S vacancy in Ag2GaAlS4 in I-4 was studied in r²SCAN with HSE06 band edges, where its 300 K emission peak width (FWHM) for capture of a VBM hole by the -1 charge state equals 0.33 eV.
Within r²SCAN with HSE06 band edges, Ca on Ti's site in Ca2TiO4 in Pnma (remark: further charges may be stable) is found to have a full width at half maximum of the emission band at room temperature for electron capture at charge -1 of 0.60 eV.
Within r²SCAN with HSE06 band edges, a Li interstitial defect in Be2PN3 in Cmc21, #36 (remark: further charges may be stable) is found to have a 300 K emission peak width (FWHM) for capture of a VBM hole by the 0 charge state of 0.99 eV.
A Pd interstitial defect in baddeleyite-type hafnium oxide was studied in HSE06, where its 300 K emission peak width (FWHM) for capture of a VBM hole by the +1 charge state equals 0.75 eV.
Sn at the Te position in TeSeO4 in Cc, #9 was studied in r²SCAN with HSE06 band edges (remark: further charges may be stable), where its 300 K emission peak width (FWHM) for capture of a VBM hole by the -2 charge state equals 0.66 eV.
Interstitial O in Ba2SrTeO6 in R-3, #148 was studied in r²SCAN with HSE06 band edges, where its 300 K emission peak width (FWHM) for capture of a VBM hole by the -2 charge state equals 0.58 eV.
Within r²SCAN+rVV10 with HSE06 band edges, Mg on Ga's site in CaGa2Se4 in I422 (remark: further charges may be stable) is found to have a full width at half maximum of the emission band at room temperature for electron capture at charge 0 of 0.39 eV.
Si on Mg's site in diopside (CaMgSi2O6) in C2/c was studied in r²SCAN with HSE06 band edges (remark: further charges may be stable), where its 300 K emission peak width (FWHM) for capture of a VBM hole by the 0 charge state equals 0.89 eV.
Within r²SCAN with HSE06 band edges, a H interstitial defect in chalcopyrite BeSnP2 is found to have a 300 K emission peak width (FWHM) for capture of a VBM hole by the -1 charge state of 0.27 eV.
Ga on the As site in Ga2Al2As2O9 in Pbam, #55 was studied in r²SCAN with HSE06 band edges (remark: further charges may be stable), where its 300 K emission peak width (FWHM) for capture of a VBM hole by the -1 charge state equals 0.70 eV.
Within r²SCAN with HSE06 band edges, N at the O position in Ga2GeO5 in Cmcm, #63 (site 4c at 0 0.26 0.25) (remark: further charges may be stable) is found to have a full width at half maximum of the emission band at room temperature for electron capture at charge 0 of 0.73 eV.
Within r²SCAN with HSE06 band edges, Y on the Zr site in CaY2ZrO6 in R3, #146 (remark: further charges may be stable) is found to have a full width at half maximum of the emission band at room temperature for electron capture at charge 0 of 0.67 eV.
Within r²SCAN+rVV10 with HSE06 band edges, Zr at the Bi position in bismuthinite (bismuth sulfide) in Pnma, #62 (site 4c at 0.01 0.25 0.17) (remark: further charges may be stable) is found to have a full width at half maximum of the emission band at room temperature for electron capture at charge +2 of 0.27 eV.
Cl at the O position in cation-ordered rock salt lithium orthoniobate (site 24g at 0.12 0.12 0.64) was studied in r²SCAN with HSE06 band edges, where its 300 K emission peak width (FWHM) for capture of a VBM hole by the 0 charge state equals 0.72 eV.
Within r²SCAN with HSE06 band edges, In at the Cd position in wurtzite-stannite Cu2CdSiSe4 is found to have a 300 K emission peak width (FWHM) for capture of a VBM hole by the 0 charge state of 0.33 eV.
Within r²SCAN+rVV10 with HSE06 band edges, interstitial Cd in ordered Cd0.5Zn0.5Se in Pmn21, #31 (remark: further charges may be stable) is found to have a 300 K emission peak width (FWHM) for capture of a VBM hole by the +1 charge state of 0.34 eV.
A Ca-site vacancy in Ca2TiSnSi2O10 in P-1, #2 was studied in r²SCAN with HSE06 band edges, where its full width at half maximum of the emission band at room temperature for electron capture at charge -1 equals 0.81 eV.
Within r²SCAN with HSE06 band edges, Sn at the Bi position in RbBiCr4O14 in P21/c, #14 is found to have a 300 K emission peak width (FWHM) for capture of a VBM hole by the -1 charge state of 0.56 eV.
Vanadium at the Hf position in 1T-hafnium disulfide in P-3m1, #164 was studied in r²SCAN+rVV10 with HSE06 band edges, where its full width at half maximum of the emission band at room temperature for electron capture at charge 0 equals 0.36 eV.
Within r²SCAN with HSE06 band edges, Be at the B position in NaBS2O8 in P2/c, #13 (remark: further charges may be stable) is found to have a full width at half maximum of the emission band at room temperature for electron capture at charge 0 of 0.90 eV.
Within r²SCAN with HSE06 band edges, As on Si's site in Ba3SiO5 in I4/mcm (remark: further charges may be stable) is found to have a 300 K emission peak width (FWHM) for capture of a VBM hole by the -1 charge state of 0.71 eV.
Within r²SCAN with HSE06 band edges, N at the O position in barium zinc niobate (Ba3ZnNb2O9) in P-3m1, #164 (site 6i at 0.17 0.83 0.68) (remark: further charges may be stable) is found to have a full width at half maximum of the emission band at room temperature for electron capture at charge 0 of 0.72 eV.
N at the Te position in Ba2CaTe3 in P-3m1, #164 (site 2d at 1/3 2/3 0.86) was studied in r²SCAN+rVV10 with HSE06 band edges, where its full width at half maximum of the emission band at room temperature for electron capture at charge 0 equals 0.43 eV.
Within r²SCAN with HSE06 band edges, Cl on O's site in LiNbO2 in P63/mmc is found to have a 300 K emission peak width (FWHM) for capture of a VBM hole by the 0 charge state of 0.34 eV.